Ni6B2P in Immm by r²SCAN → free-carrier plasma frequency 3.53 eV, rms electron group velocity at E_F 3.08 ×10⁵ m/s, resistivity–mean free path product (ρλ) 12.9 ×10⁻¹⁶ Ω m², minimum plasma energy ħω_p 3.16 eV, largest principal plasma frequency 3.84 eV, resistivity scaling figure of merit ρλ for the best axis 10.9 ×10⁻¹⁶ Ω m²
V2OF4 in C2/c, at 600 K by r²SCAN+U → phonon thermal conductivity (κ_ph) 4.1 W/m·K, κ_lat without phonon-isotope scattering 4.1 W/m·K, lattice thermal conductivity of a polycrystal with 100 nm grains 3.5 W/m·K, lattice heat diffusivity 1.2 mm²/s, constant-volume heat capacity 3.34 MJ/(m³ K), specific-heat-weighted anharmonic phonon linewidth in percent of frequency 3.8
Mn2FeIr9 in P4/mmm, tetragonal by r²SCAN → DOS at E_F with SOC 0.80 per eV per atom, cohesion energy calculated with SO coupling 5.91 eV/atom
Rb6H2ICl3 in C2/m, monoclinic by HSE → calculated band gap E_g 4.41 eV